Computed values

Crystal & Space group & Method & Remark & Heat of formation [eV per atom] \\
\hline
C2 Si1 Ta1 & No. 186 & BEEF-vdW & - & 0.07 \\
As5 Ge1 Y6 & No. 12 & r²SCAN & - & -1.63 \\
F6 Hg1 Pb2 & No. 71 & r²SCAN & - & -2.25 \\
Ba1 Ni5 & No. 191 & r²SCAN & - & 0.12 \\
Se3 Te1 Zr4 & No. 107 & r2SCAN+D3(BJ) & - & -1.33 \\
Ta2 Zn1 & No. 69 & HSE & doubtful: it includes the strain energy of another functional's geometry & -0.01 \\
Fe1 La4 S10 Sb2 & No. 57 & HSE06, corrected for spin-orbit coupling & - & -1.61 \\
IrPdGeSi & Pmn21 & r²SCAN & - & -0.54 \\
As3 Li1 Pd4 Sr2 & No. 115 & r²SCAN & - & -0.86 \\
Ag2 Hg1 S4 Sn1 & No. 31 & r2SCAN+rVV10 & - & -0.29 \\
K1 Li1 Mg1 O2 & No. 12 & LDA & doubtful: it includes the strain energy of another functional's geometry & -2.19 \\
InGa3As4 & Pm & MACE-MPA-0+D3(BJ) (machine-learned potential) & - & -0.26 \\
Pd6 Sc1 Zr1 & No. 123 & r²SCAN & - & -0.88 \\
Cd1 Pb1 Se1 Te1 & No. 10 & PET-OMat-S (machine-learned potential) & - & -0.41 \\
Sn2Ge2Pb3 & R3m & MS2 & doubtful: it includes the strain energy of another functional's geometry & 0.22 \\
Ag1 Ba1 I3 & No. 12 & GGA-PBEsol & - & -1.33 \\
K2Ca(CO3)2 & R-3m & vdW-DF2 & - & -2.21 \\
NbPd5 & Cmmm & r²SCAN & - & -0.36 \\
Ba2SrCaCu & P4/mmm & PET-OMat-S (machine-learned potential) & - & 0.01 \\
Ce3 Pd5 Si1 & No. 74 & r²SCAN & - & -0.87 \\
Fe2 Rh1 Se4 & No. 12 & r2SCAN+rVV10 & - & -0.34 \\
Al5 As1 Ga1 P5 & No. 156 & vdW-DF3-opt1 & doubtful: it includes the strain energy of another functional's geometry & -0.59 \\
A15 V3Sb & No. 223 & rSCAN & - & -0.27 \\
Dy1 Li3 P2 & No. 164 & r²SCAN & - & -1.16 \\
Ni1 Pt1 Si1 & No. 216 & LAK & - & -0.60 \\
Sc3Fe2Si4 & C2/m & r²SCAN & - & -0.65 \\
Br6 In1 Na2 Sc1 & No. 146 & GGA-PBEsol & - & -1.55 \\
V2Fe3NiZn6 & I4mm & GGA-PBEsol & doubtful & -0.01 \\
Ge2 O7 Sr1 Zr1 & No. 5 & optB88-vdW & doubtful: it includes the strain energy of another functional's geometry & -2.59 \\
B6 Y1 Zr2 & No. 191 & HSE & doubtful: it includes the strain energy of another functional's geometry & -0.94 \\
Ag2 Br2 O4 Sr3 & No. 139 & r2SCAN+rVV10 & - & -1.94 \\
Bi2 In1 K3 S6 & No. 12 & r2SCAN+rVV10 & - & -1.01 \\